Simulation summary

When tetragonal ThPt2P2 [P4/nmm, #129] is calculated with r²SCAN, the volume of the conventional unit cell is 178.9 Å³ and the number of atoms in the cell is 10.

When trigonal VWZn [P3m1, #156] is calculated with PBEsol, the volume of the unit cell is 42.39 Å³ and the number of formula units Z is 1.

We ran HSE12 on tetragonal BaCu2Ga2 [P4/nmm, #129] and found that its cell volume V is 217.5 Å³, its number of formula units Z is 2 and its volume per atom is 21.75 Å³.

We ran r2SCAN+D3(BJ) on Hf3TiTe8 [R-3m] and found that its unit cell volume (hexagonal axes) is 1110 Å³, its number of atoms in the cell is 36 and its volume per atom is 30.83 Å³.

When G-phase Ta6Fe16Si7 [Fm-3m] is calculated with r²SCAN, the conventional cell volume is 1453 Å³ and the number of atoms in the cell is 116.

We ran BLYP on TaNi2Si2 [I4/mmm] and found that its cell volume V (10 atoms) is 136.2 Å³ and its volume per atom is 13.62 Å³.

When trigonal ScBN2 [P3m1, #156] is calculated with rev-vdW-DF2, the unit cell volume is 115.4 Å³ and the number of atoms in the cell is 12.

When NiPdO3 [R-3] is calculated with r2SCAN+U, the conventional cell volume (hexagonal axes) is 309.3 Å³ and the number of atoms in the cell is 30.

We ran r2SCAN+rVV10 on Sn3SbTe6 [P21/m] and found that its volume of the unit cell is 659.6 Å³ and its number of atoms in the cell is 20.

We ran r2SCANh on rhombohedral Y18Cu6SnSi5S42 [R3, #146] and found that its unit cell volume (hexagonal axes, 216 atoms) is 4376 Å³.

We ran r²SCAN on orthorhombic Ba3Zn4 [Immm, #71] and found that its unit cell volume is 462.4 Å³, its number of formula units Z is 2 and its volume per atom is 33.03 Å³.

When tetragonal Tb7Ni4InSi12 [P4/m, #83] is calculated with PBE, the cell volume (24 atoms) is 423.1 Å³.